With HSE06+D3, we obtain for Sc₂Sb₂Se₃Te₃ in Pm (P = 4 GPa) a computed lowest direct bandgap of 0.624 eV.

Calculations on a random alloy of Lu0.5Y0.5VO3 in Pnma with r2SCAN+U yield a volume per atom of 11 Å³ per atom.

With r2SCAN+rVV10 with HSE06 band edges, we obtain for the Ba₂ZnBi₂(010) [Ibam]/TbN(100) [Fm-3m] heterojunction (remark: 4f levels left out) a VBO (Ba₂ZnBi₂ relative to TbN) of 1.31 eV and a CBO (Ba₂ZnBi₂ relative to TbN) of 0.61 eV.

Calculations on N in place of Ge at the interface of Al(001) on Ge(001) (1.55×10¹⁴ per cm²) with r²SCAN (remark: another sort of site lies lower; an idealized interface; this method failed its lab check) yield an E(impurity at interface) − E(impurity in bulk Ge) of -2.79 eV and an n-SBH shift relative to the undoped interface of 0.03 eV.

With PBEsol+DMFT at 600 K with a fixed double counting, we obtain for YNiSn in Pnma a minimum of the magnetic-ion character at the VBM and at the CBM (DMFT, 0 if gapless or if the gap is set by a wide band) of 0.00 %.

With r2SCAN with spin–orbit coupling, we obtain for Ti₂CrNi₉ in P4/mmm a spin-only saturation magnetization μ₀M_s of 0.21 T.

With AM05, we obtain for W₄Mo₃ in R-3m a density of states within about 0.2 eV of the Fermi energy of 0.513 states/eV per atom.

Calculations on Hf₃Se in Cmcm with PBEsol yield a density of states within about 0.2 eV of the Fermi energy of 0.593 states/eV per atom, a G_VRH of 53.25 GPa, a modulus of elasticity (Hill average) of 140.8 GPa, a Poisson's ratio from the Hill-averaged bulk and shear moduli of 0.322, a longitudinal sound velocity vl (polycrystalline) of 3.932 km/s and a speed of sound (shear waves, polycrystal) of 2.015 km/s.

Calculations on Fe₂PtI₈ in C2/m with r2SCAN+U+rVV10 yield a magnitude of the Fe spin magnetic moment with spin-orbit coupling of 3.75 μB.

Calculations on BaSrSbBr in R3m (in the unit cell of BaSrSbI) with SevenNet-0 (machine-learned potential) yield a C44 of 1.96 GPa, a Poisson's ratio from the Hill-averaged bulk and shear moduli of 0.382, a longitudinal sound velocity vl (polycrystalline) of 2.700 km/s, a speed of sound (shear waves, polycrystal) of 1.180 km/s and a ΘD (elastic) of 112.8 K.

Calculations on Mg2ZrCo9 in R-3m with r²SCAN yield a plasma energy of 3.84 eV, a root-mean-square Fermi velocity of 2.80 ×10⁵ m/s, a figure of merit ρ0λ of 11.9 ×10⁻¹⁶ Ω m², a min. plasma freq. of 3.72 eV, a maximum plasma energy ħω_p of 3.91 eV and a resistivity × MFP along the best axis of 11.3 ×10⁻¹⁶ Ω m².

Calculations on NiICl4 in C2/c with r2SCAN+U+rVV10 yield a computed band-gap energy (incl. SOC) of 0.00 eV.

With r2SCAN+rVV10, we obtain for C₁₀H₈ClNO in P-1 an energy above the convex hull of 257 meV atom⁻¹, an E_coh of 5.11 eV per atom and a theoretical density of 1.62 g/cm³.

With r²SCAN, we obtain for Sr2Au2O7 in Imma a net magnetization of 0.0 Bohr magnetons per atom.

Calculations on BaPd₁₂Ge₆ in R-3m with r²SCAN yield a 450 nm reflectance of 45 %, a 550 nm reflectance of 55 %, a 633 nm reflectance of 53 % and a 650 nm reflectance of 51 %.

Calculations on Ba₄As₂HBr in R-3m with rev-vdW-DF2 yield a me* of 0.58 m0.

Calculations on AuAlSe₂ in R-3m with PBEsol yield a formation energy per atom of -0.5 eV per atom.

Calculations on Li_Zn in Zn₂SnSiN₄ in Pmn2₁ with r2SCAN with HSE06 band edges (remark: further charges may be stable) yield a transition level ε(1−/0) measured from the VBM of 0.44 eV and a transition level ε(1−/0) measured down from the CBM of 2.11 eV.

With Boltzmann equation in PET-MAD, on a structure that the potential relaxed and DFT didn't, we obtain for RaPo in Fm-3m (temperature: 300) a κC/(κP + κC) at 300 K (phonon BTE, ML potential) of 1.00 %, a τ_4ph⁻¹/τ_tot⁻¹ for heat-carrying phonons at T = 300 K (machine-learned potential, Boltzmann equation) of 23.0 %, a mean free path above which phonons carry half of the heat at 300 K (Boltzmann transport, machine-learned potential) of 25.3 nm, a κph(300 K) along a from Boltzmann transport with a machine-learned force field of 4.20 W/(m·K), a BTE-calculated LTC along the b axis at 300 K using a machine-learning force field (MLFF) of 4.20 W/(m·K) and a c-axis lattice thermal conductivity at 300 K from the Boltzmann transport equation with a machine-learned potential of 4.20 W/(m·K).

With r²SCAN, we obtain for LaCuAuSi₂ in I-4m2 an Au 5d orbital occupancy per atom of 9.5, a DOS-weighted average of E − EF over occupied Au 5d states of -5.75 eV, a Si 3p orbital occupancy per atom of 3.1 and a DOS-weighted average of E − EF over occupied Si 3p states of -3.53 eV.

With HSE06, we obtain for KInO₂ in P6₃/mmc an E_onset (α = 10 μm⁻¹) of 4.799 eV, a reflectance at 589 nm of 8.580 %, a n at 589 nm of 1.829, an optical constant k at λ = 589 nm of 0.000, a n at 193 nm of 2.024 and an optical constant k at λ = 193 nm of 0.340.

With r²SCAN, we obtain for CaPd₂As₂ in P4/nmm a formation energy per atom of -0.8 eV per atom.

With r²SCAN, we obtain for Lu₂Te₃ in P2₁/m a frequency of the lowest Γ-point optical mode (negative values denote imaginary frequencies) of 38.54 cm⁻¹.

With r2SCAN+rVV10, we obtain for Cs2Au2UTe4 in C2/m an Au 5d partial density of states at the Fermi level per eV per Au atom of 0.026, a U 6d partial density of states at the Fermi level per eV per U atom of 0.082, a U 5f partial density of states at the Fermi level per eV per U atom of 1.82, a Te 5s partial density of states at the Fermi level per eV per Te atom of 0.003 and a Te 5p partial density of states at the Fermi level per eV per Te atom of 0.12.

With PBEsol+DMFT at 600 K with no U on the anions, paramagnetic, we obtain for Mn₂O(PO₄) in C2/c (double counting: following, bands: pbesol, kelvin: 600) a charge gap of the paramagnetic DMFT solution of 1.85 eV, a DMFT long-time local moment along one axis in the paramagnetic state, maximum over sites of 4.79 μB and a largest DMFT instantaneous local moment m_inst along the spin quantisation axis of 4.81 μB.

Calculations on F-43m ZnSe(100) on P42/mnm TiO2(100) with r2SCAN+rVV10 with HSE06 band edges yield a VBO (ZnSe relative to TiO₂) of 2.77 eV and a CBO (ZnSe relative to TiO₂) of 1.73 eV.

With PBEsol, we obtain for RhNiTi₂Al₄ in Imm2 a formation energy per atom of -0.5 eV per atom.

With r²SCAN, we obtain for W₂CrCu₃ in P6₃/mmc a formation energy per atom of 0.3 eV per atom.

With r²SCAN, we obtain for CoSnS in P2₁/c a root-mean-square displacement of sulfur atoms along a at 298 K of 0.066 Å, a root-mean-square displacement of sulfur atoms along b at 298 K of 0.064 Å and a root-mean-square displacement of sulfur along the c axis at 298 K of 0.065 Å.

Calculations on the La_Zr–N_O center in ZrSiO₄ in I4₁/amd with PBE0 (remark: La_Zr–N_O(+3) may not be converged; the host may rearrange around La_Zr–N_O(+3)) yield a transition level ε(1+/3+) measured from the VBM of 1.71 eV.

Calculations on NaBiCl₄ in C2/c with r2SCAN+rVV10 yield an average Bader volume of Na of 9.2 Å³, an average Bader volume of Bi of 20.5 Å³ and an average Bader volume of Cl of 35.6 Å³.

With HSE06, we obtain for Mg on Sc's site in Ca2ScSbO6 in P21/c a transition level ε(1−/1+) measured from the VBM of 0.89 eV and a transition level ε(1−/1+) measured down from the CBM of 4.90 eV.